{"formula": "413 MAX phase AlTi4N3", "xc": "rVV10", "cell volume V [Å³]": 184.5, "number of atoms in the cell": 16, "volume per atom [Å³]": 11.53}
{"formula": "CrSb2O6", "sg": "P42/mnm, no. 136", "xc": "PBEsol", "volume of the conventional unit cell (18 atoms) [Å³]": 208.5, "volume per atom [Å³]": 11.58}
{"formula": "GdOs2Si2", "sg": "I4/mmm, no. 139", "xc": "HSE06", "volume of the unit cell [Å³]": 168.0, "number of atoms in the cell": 10, "volume per atom [Å³]": 16.80}
{"formula": "Mn3ThN4", "sg": "I-42m, no. 121", "xc": "r2SCAN", "unit cell volume (Z = 2) [Å³]": 190.4, "volume per atom [Å³]": 11.90}
{"formula": "MgScRhO4", "sg": "Imma, no. 74", "xc": "r2SCAN", "cell volume V (Z = 4) [Å³]": 318.9}
{"formula": "Ba2BiTaO6", "sg": "Pmm2, no. 25", "xc": "AM05", "volume of the conventional unit cell (10 atoms) [Å³]": 177.8}
{"formula": "gaspéite (NiCO3)", "xc": "PBEsol", "conventional cell volume (hexagonal axes, 30 atoms) [Å³]": 261.7}
{"formula": "TlInMo2O8", "sg": "P-3m1, no. 164", "xc": "LDA", "volume of the unit cell [Å³]": 206.9, "number of formula units Z": 1}